r2SCAN meta-GGA predicts that Ni5S8 (F-43m) has a shear modulus G of 37.9 GPa, a Young's modulus E of 99.5 GPa, a Poisson's ratio ν of 0.31, a mass density of 4.42 g/cm3, an inverse volume compressibility of 88.6 GPa and an elastic anisotropy index Aᵁ of 0.02. r2SCAN+rVV10 predicts that Sr3IrO6 (P21/c) has a shear modulus G of 49 GPa and a Young's modulus E of 129 GPa. r2SCAN meta-GGA gives Ti6AlSn (#187) a shear modulus G of 39.2 GPa, a Young's modulus E of 106 GPa, a Poisson's ratio ν of 0.36, a mass density of 5.21 g/cm3, an inverse volume compressibility of 124 GPa and an elastic anisotropy index Aᵁ of 2.0. r2SCAN meta-GGA predicts that LaNiRuB2 (I-4m2) has a shear modulus G of 76 GPa and a Young's modulus E of 192 GPa. r2SCAN meta-GGA predicts that LiMgPdSn-type VFeCoSi has a shear modulus G of 114 GPa, a Young's modulus E of 294 GPa, a Poisson's ratio ν of 0.30, a mass density of 7.27 g/cm3, an inverse volume compressibility of 241 GPa and an elastic anisotropy index Aᵁ of 0.68. r2SCAN+rVV10 predicts that C8H14N4OS (#2) has a shear modulus G of 6.5 GPa, a Young's modulus E of 16.5 GPa, a Poisson's ratio ν of 0.27, a mass density of 1.42 g/cm3, an inverse volume compressibility of 11.5 GPa and an elastic anisotropy index Aᵁ of 0.87. r2SCAN meta-GGA gives Hf2Ni2Pt (#127) a shear modulus G of 69.6 GPa, a Young's modulus E of 186 GPa, a Poisson's ratio ν of 0.34, a mass density of 14.5 g/cm3, an inverse volume compressibility of 189 GPa and an elastic anisotropy index Aᵁ of 0.26. r2SCAN+rVV10 gives CaPb2 (C2/m) a shear modulus G of 16 GPa and a Young's modulus E of 43 GPa. r2SCAN meta-GGA gives Ti4Ta4W3 (C2/m) a shear modulus G of 70.4 GPa, a Young's modulus E of 188 GPa, a Poisson's ratio ν of 0.33, a mass density of 13 g/cm3, an inverse volume compressibility of 186 GPa and an elastic anisotropy index Aᵁ of 0.07. r2SCAN meta-GGA gives DyCoSi (Pnma) a shear modulus G of 62.0 GPa, a Young's modulus E of 153 GPa, a Poisson's ratio ν of 0.23, a mass density of 8.37 g/cm3, an inverse volume compressibility of 91.6 GPa and an elastic anisotropy index Aᵁ of 1.5. r2SCAN meta-GGA gives BaAg (Pnma) a shear modulus G of 11.3 GPa, a Young's modulus E of 29.3 GPa, a Poisson's ratio ν of 0.29, a mass density of 5.63 g/cm3, an inverse volume compressibility of 23.2 GPa and an elastic anisotropy index Aᵁ of 0.17. In experiments on it, the density is 5.68 g/cm³ (FeB type, X-ray diffraction). r2SCAN meta-GGA gives Ca2NiPt3Ge4 (#115) a shear modulus G of 28.8 GPa, a Young's modulus E of 79.8 GPa, a Poisson's ratio ν of 0.39, a mass density of 9.23 g/cm3, an inverse volume compressibility of 115 GPa and an elastic anisotropy index Aᵁ of 0.70. r2SCAN meta-GGA gives Sc2MnCo5B2 (#127) a shear modulus G of 116 GPa, a Young's modulus E of 285 GPa, a Poisson's ratio ν of 0.23, a mass density of 6.82 g/cm3, an inverse volume compressibility of 173 GPa and an elastic anisotropy index Aᵁ of 0.05. r2SCAN meta-GGA gives V6FeIr (#200) a shear modulus G of 114 GPa, a Young's modulus E of 291 GPa, a Poisson's ratio ν of 0.28, a mass density of 8.82 g/cm3, an inverse volume compressibility of 219 GPa and an elastic anisotropy index Aᵁ of 0.34. r2SCAN meta-GGA gives Li4HP5O15 (#2) a shear modulus G of 34.5 GPa, a Young's modulus E of 85.0 GPa, a Poisson's ratio ν of 0.23, a mass density of 2.71 g/cm3, an inverse volume compressibility of 45.0 GPa and an elastic anisotropy index Aᵁ of 2.5. r2SCAN meta-GGA gives La3Co2Si4 (C2/m) a shear modulus G of 56.0 GPa, a Young's modulus E of 137 GPa, a Poisson's ratio ν of 0.22, a mass density of 5.92 g/cm3, an inverse volume compressibility of 82.0 GPa and an elastic anisotropy index Aᵁ of 0.35. r2SCAN+rVV10 gives HgCd3Te4 (P-43m) a shear modulus G of 13.5 GPa, a Young's modulus E of 36.6 GPa, a Poisson's ratio ν of 0.36, a mass density of 6.28 g/cm3, an inverse volume compressibility of 42.8 GPa and an elastic anisotropy index Aᵁ of 1.1. r2SCAN meta-GGA predicts that BaRu2Sn2B (#123) has a shear modulus G of 57.8 GPa, a Young's modulus E of 138 GPa, a Poisson's ratio ν of 0.19, a mass density of 7.93 g/cm3, an inverse volume compressibility of 52.1 GPa and an elastic anisotropy index Aᵁ of 3.0. r2SCAN meta-GGA gives Mg5Hf7Zr2N14 (#12) a shear modulus G of 164 GPa and a Young's modulus E of 395 GPa. r2SCAN+rVV10 predicts that Gd3ScO6 (#36) has a shear modulus G of 63 GPa and a Young's modulus E of 165 GPa. r2SCAN meta-GGA predicts that YScPt2Ga4 (#38) has a shear modulus G of 60.0 GPa, a Young's modulus E of 155 GPa, a Poisson's ratio ν of 0.29, a mass density of 9.47 g/cm3, an inverse volume compressibility of 121 GPa and an elastic anisotropy index Aᵁ of 0.71. r2SCAN meta-GGA predicts that Sr2LaGa11O20 (#8) has a shear modulus G of 52.9 GPa, a Young's modulus E of 138 GPa, a Poisson's ratio ν of 0.30, a mass density of 5.39 g/cm3, an inverse volume compressibility of 113 GPa and an elastic anisotropy index Aᵁ of 0.53. r2SCAN meta-GGA predicts that VCr3Al2C2 (#156) has a shear modulus G of 133 GPa, a Young's modulus E of 311 GPa, a Poisson's ratio ν of 0.17, a mass density of 5.16 g/cm3, an inverse volume compressibility of 158 GPa and an elastic anisotropy index Aᵁ of 0.01. r2SCAN+rVV10 predicts that C28H34N4O2 (P-1) has a shear modulus G of 5.8 GPa, a Young's modulus E of 15.6 GPa, a Poisson's ratio ν of 0.34, a mass density of 1.36 g/cm3, an inverse volume compressibility of 13.8 GPa and an elastic anisotropy index Aᵁ of 8.9. r2SCAN meta-GGA gives RbNaPtP2 (Cmcm) a shear modulus G of 16.8 GPa, a Young's modulus E of 42.7 GPa, a Poisson's ratio ν of 0.27, a mass density of 5.05 g/cm3, an inverse volume compressibility of 29.5 GPa and an elastic anisotropy index Aᵁ of 0.81. r2SCAN meta-GGA gives ordered MnAs0.25P0.75 (#25) a shear modulus G of 54.0 GPa, a Young's modulus E of 128 GPa, a Poisson's ratio ν of 0.19, a mass density of 5.36 g/cm3 and an inverse volume compressibility of 67.7 GPa. r2SCAN meta-GGA predicts that NaSr3Si4 (Pmm2) has a shear modulus G of 30 GPa and a Young's modulus E of 74 GPa. r2SCAN meta-GGA predicts that SrZnOSe (#62) has a shear modulus G of 29.2 GPa, a Young's modulus E of 75.6 GPa, a Poisson's ratio ν of 0.30, a mass density of 4.90 g/cm3, an inverse volume compressibility of 61.4 GPa and an elastic anisotropy index Aᵁ of 0.97. r2SCAN meta-GGA predicts that MnPtZn2 (#59) has a shear modulus G of 56 GPa and a Young's modulus E of 147 GPa. r2SCAN meta-GGA predicts that HgZn(AsO4)(OH) (Pnma) has a shear modulus G of 35.0 GPa, a Young's modulus E of 90.8 GPa, a Poisson's ratio ν of 0.30, a mass density of 6.68 g/cm3, an inverse volume compressibility of 67.4 GPa and an elastic anisotropy index Aᵁ of 0.68. r2SCAN+rVV10 predicts that PrAgO2 (#166) has a shear modulus G of 22.3 GPa and a Young's modulus E of 62.6 GPa. r2SCAN meta-GGA predicts that LaZrNi10 (#47) has a shear modulus G of 73.2 GPa, a Young's modulus E of 192 GPa, a Poisson's ratio ν of 0.31, a mass density of 8.54 g/cm3, an inverse volume compressibility of 168 GPa and an elastic anisotropy index Aᵁ of 0.15.